Computed values

Task: estimate the r2SCAN+rVV10 result for UO2(H2PO2)2·H2O (P21/c).
Answer: isochoric heat capacity (50 K) 53 J/(mol K), isochoric heat capacity (100 K) 109 J/(mol K), isochoric heat capacity (200 K) 173 J/(mol K), isochoric heat capacity (298 K) 216 J/(mol K), isochoric heat capacity (600 K) 294 J/(mol K) and isochoric heat capacity (1000 K) 339 J/(mol K)